Simulation summary

r²SCAN shifted to the HSE06 gap run on KHfO(AsO4) (space group C2/c) finished: direct optical absorption onset E_onset at 1 μm⁻¹ = 5.39 eV, computed offset of the absorption onset above the band gap = 0.45 eV, direct optical absorption onset E_onset at 10 μm⁻¹ = 6.77 eV, linear absorption coefficient (direct transitions, 589 nm) = 0.00 per μm, maximum theoretical PV efficiency for a 0.5-micrometer-thick absorber (direct absorption only) = 0.0 %
r²SCAN run on Mn2LiRb3Br9 (space group P-3m1) finished: mean atomic spin moment of manganese including its induced spin density = 4.49 Bohr magnetons
r²SCAN run on InIr2B2 (space group Fddd), 193Ir Mössbauer effect finished: Ir Mössbauer shift δ (w.r.t. Ir metal) = 0.64 mm/s
PET-OMat-S (machine-learned potential) run on CdPbTe2 (space group R3m) finished: ΔH_f = -0.33 eV atom⁻¹
r²SCAN shifted to the HSE06 gap run on GaAgLa2S5 (space group Cmc2_1) finished: n(0) = 2.64, high-frequency dielectric constant = 6.95, real refractive index (589 nm) = 2.88, Δn(λ → ∞) = 0.063, double refraction for 589 nm light = 0.015, direct optical absorption onset E_onset at 1 μm⁻¹ = 2.25 eV
SevenNet-0 (machine-learned potential) run on Ge4SSe3 (space group Pmmm) finished: volume = 22.5 A^3/atom
DFT-LDA run on Mg15Y (space group P-6m2), Cd substituting for Mg (site 1 of 5), 1 in 45 finished: average DOS within approximately ±0.4 eV of the Fermi level = 0.428 states/eV per atom
r²SCAN run on W3Ta5 (space group Cmmm) finished: DOS at the Fermi level (SOC included) = 0.93 per eV per atom, binding energy per atom relative to free atoms (SOC included) = 7.61 eV atom⁻¹
r²SCAN run on Nb5Cr (space group Cmmm), at 20 GPa finished: lowest ω_opt(Γ) (< 0 if imaginary) = 132.5 1/cm
r²SCAN+U run on Au2CuO4 (space group I4_1/a) finished: elastic shear modulus = 53 GPa, modulus of elasticity = 139 GPa
r²SCAN+rVV10 run on Rb4Au2SbP (space group Amm2) finished: electron effective mass along [100] = 0.26 mₑ, effective electron mass in the b direction = 0.57 mₑ, c-axis electron effective mass = 0.66 mₑ
r²SCAN run on Pt4Ba2Ge3Sb (space group P-4m2) finished: λ_dip (reflectance) = 660 nm, reflectivity at the dip wavelength = 56 %
GGA-PBEsol run on Sc2Te3 (space group P-1), neutral Te-site vacancy (V_Te) (5-fold site), 30-atom simulation cell, Te-rich chemical potentials finished: defect formation enthalpy ΔH_f = 3.40 eV
r²SCAN run on Ti3AgS6 (space group R-3) finished: hyperbolic window width = 0.09 eV, average interband ε₂ between 800 and 2500 nm = 6.0
M08-SO run on CdI2-type HfSe2, +0.75% (0001) biaxial strain finished: computed E_gap = 3.39 eV; vs observed: unstrained HfSe2 (P-3m1): band gap = 1.13 eV
r²SCAN with spin–orbit coupling run on CdHgTe2 (space group P3m1) (remark: The undoped crystal's own electrons and holes change the coefficient by 10 μV/K or more up to 10¹⁹ per cm³ at 300 K, up to 10¹⁹ at 600 K and up to 10²⁰ at 900 K, and the second set's often at heavier doping and lower temperature too. Those values, of which some even have their sign reversed, hang on the gap, and on giving electrons and holes the same relaxation time. r2SCAN usually makes a gap too narrow. HSE06 gives these bands a gap of 0.34 eV) finished: 300 K conductivity-to-relaxation-time ratio (undoped) = 0.26 ×10¹⁸ per Ω m s, 600 K conductivity-to-relaxation-time ratio (undoped) = 0.88 ×10¹⁸ per Ω m s, 900 K conductivity-to-relaxation-time ratio (undoped) = 1.7 ×10¹⁸ per Ω m s
r²SCAN+rVV10 run on Sc5Si3(10-10)/CuGaS2(101) finished: shortest distance across the interface = 2.19 angstrom, interface dipole potential = -1.64 eV
vdW-DF3-opt1 run on CdZnBa4 (space group Cmmm), -4.5% (001) biaxial strain finished: volume = 39.0 A^3/atom
r²SCAN run on Re8Sc5Si12 (space group Amm2) finished: volume = 14.9 A^3/atom
r²SCAN+rVV10 run on Rb3KAg2P2 (space group Pm) finished: effective electron mass in the b direction = 0.22 mₑ, electron effective mass at 7° from [10−1] = 0.63 mₑ, electron effective mass at 6° from [101] = 0.86 mₑ
r²SCAN run on Ni3CoCr (space group P2_1/m) finished: ΔH_f = 0.08 eV atom⁻¹
mBJ run on ZnMg3Hg2S4Se2 (space group Pm) finished: harmonic mean of the directional hole effective masses = 0.480 mₑ
HSE run on Zn2Si2As3P (space group C2), substitutional Nb impurity at the Si site (Nb_Si) finished: donor level (+1/0) above E_v = 0.41 eV, donor level (+1/0) below E_c = 1.38 eV, acceptor level (0/−1) above E_v = 1.23 eV, acceptor level (0/−1) below E_c = 0.56 eV
r²SCAN run on beta-K2SO4-type Tl2SeO4 finished: computed a_V (lowest direct gap) = 2.38 eV, incompressibility K = 23.5 GPa
r²SCAN+rVV10 run on LiRhO2(10-14)/InGaAs2(001) [zincblende (100)] finished: ideal work of separation = 1.37 J/m^2, shortest distance across the interface = 1.92 angstrom, interface dipole potential = -0.761 eV
r²SCAN with HSE06 band edges run on HfSi2/Si(100) interface, with Au segregation (remark: this method failed its lab check) finished: E_c − E_F at the interface = 0.52 eV, E_F − E_v at the interface = 0.60 eV
HSE run on Cu2ZnSnS4 (space group I-42m), Al on Zn's site finished: donor level (+1/0) above E_v = 1.14 eV, donor level (+1/0) below E_c = 0.02 eV
HSE run on OsCoBaO6 (space group P312) finished: largest unsigned sphere-projected magnetic moment among osmium sites = 0.45 Bohr magnetons
r²SCAN+rVV10 and r²SCAN run on SnBa2Se3F2 (space group Pnma) finished: electron Fröhlich coupling constant = 2.53, average LO phonon energy = 28 meV
HSE run on Na2CsBO3 (011) (space group Pmmn), outermost layer CsNa, subsurface O, from the bulk band edges finished: surface electron affinity χ = -1.56 eV
r²SCAN+rVV10 run on ScYSbSe (space group R3m) finished: 4d orbital population per Y atom (occupied states) = 2.1, yttrium 4d band centre (filled states only, Fermi level at zero) = -2.77 eV, 3d orbital population per Sc atom (occupied states) = 1.8, scandium 3d band centre (filled states only, Fermi level at zero) = -2.70 eV, 5s orbital population per Sb atom (occupied states) = 1.5, antimony 5s band centre (filled states only, Fermi level at zero) = -9.37 eV
DFT-LDA run on B2S2O9 (space group C2), 2D sheet, 1L finished: surface electron affinity χ = 1.46 eV